Crystal; Space group; System; Method; Remark; Surface energy γ [J/m^2]
WMo2Se2S4 (001) surface; Cmcm; -; r²SCAN+rVV10; -; 0.19
Rh2Si3Te3; Pc; (011) surface; r²SCAN+rVV10; may be polar; 0.93
C5H9Cl5MoNO2 (001) surface; P21; Cl (out of HCl) termination above H (out of HCl) and C; r²SCAN+rVV10; -; 0.12
SnO2 (001) surface; Pnma; 11.3 Å slab; HSE06; -; 0.79
LaMg4Cu (10-10) surface; P-62m; -; r2SCAN; -; 0.95
ScZr2Ni2; P4/mbm; (100) surface, 10.9 Å film; HSE06; doubtful: it includes the strain energy of another functional's geometry; 1.60
Hg3P2I2; R-3m; (01-12) surface; r²SCAN+rVV10; -; 0.31
CaRu2O6 (10-11) surface; P-31m; O termination above O and Ru; r2SCAN; -; 0.93